Computed values

We ran MACE-MPA-0 (machine-learned potential) on EuVO2S (space group P4/mmm) and found that its unit cell volume is 77.89 Å³ and its number of formula units Z is 1.
When Ba4Ca2Sn9O24 (space group C2/m) is calculated with r2SCAN, the unit cell volume is 1203 Å³ and the number of atoms in the cell is 78.
We ran rigid-ion Morse (force field) on ZnSn2O5 (space group C2/c) and found that its unit cell volume (32 atoms) is 440.2 Å³ and its volume per atom is 13.76 Å³.
When KYAu4 (space group P6/mmm) is calculated with r2SCAN, the unit cell volume (6 atoms) is 154.2 Å³.
We ran r2SCAN on Ti2VAg (space group P4/mmm) and found that its unit cell volume is 65.40 Å³, its number of atoms in the cell is 4 and its volume per atom is 16.35 Å³.
We ran TPSS on YNiAs (space group P6_3/mmc) and found that its unit cell volume is 108.2 Å³, its number of formula units Z is 2 and its volume per atom is 18.03 Å³.
When Co4Pb2O9F2 (space group C2/m) is calculated with PBE+U, the unit cell volume (34 atoms) is 398.5 Å³.
We ran EAM (force field) on Ti5Ni3 (space group P4/mmm) and found that its unit cell volume (Z = 1) is 120.5 Å³.
We ran PET-OMat-S (machine-learned potential) on VW2N3 (space group Amm2) and found that its unit cell volume (12 atoms) is 118.0 Å³ and its volume per atom is 9.829 Å³.
When LiPd (space group P-6m2) is calculated with r2SCAN, the unit cell volume (2 atoms) is 27.67 Å³.
When NaNbO3 (space group R3c) is calculated with r2SCAN, the unit cell volume (hexagonal axes) is 359.1 Å³ and the number of atoms in the cell is 30.
We ran r2SCAN on ScCo2Ga3 (space group P6/mmm) and found that its unit cell volume (Z = 1) is 87.54 Å³ and its volume per atom is 14.59 Å³.
When Ta2GeSi3 (space group P4mm) is calculated with HSE06, the unit cell volume is 89.21 Å³, the number of formula units Z is 1 and the volume per atom is 14.87 Å³.
When NbSnS2Se2 (space group Cm) is calculated with PBE+D3(BJ), the unit cell volume (Z = 2) is 269.0 Å³.
We ran PBEsol on Ta5V2 (space group R-3m) and found that its unit cell volume (hexagonal axes, Z = 3) is 345.0 Å³ and its volume per atom is 16.43 Å³.
We ran r2SCAN+U on FrFeF4 (space group P-62m) and found that its unit cell volume is 329.6 Å³ and its number of atoms in the cell is 18.